formula; symmetry; functional; remark; Pugh's ductility index (B/G); longitudinal wave velocity [km s⁻¹]; transverse acoustic velocity [km s⁻¹]; mean acoustic wave velocity [km s⁻¹]; Debye temp. [K]; minimum lattice thermal conductivity [W/m-K]
Y2PdN2; No. 139; r²SCAN; -; 1.78; 6.21; 3.52; 3.91; 472; 1.2
MgPt9Sb2; No. 123; r²SCAN; metallic, and in good metals electrons carry most of the heat; 3.79; 4.00; 1.77; 2.00; 235; 0.66
C2H6N4O; No. 14; r2SCAN+rVV10; -; 2.39; 4.48; 2.32; 2.60; 377; 1.2
BaSrAgGe3; No. 69; r²SCAN; metallic, and in good metals electrons carry most of the heat; 1.45; 4.19; 2.51; 2.78; 276; 0.57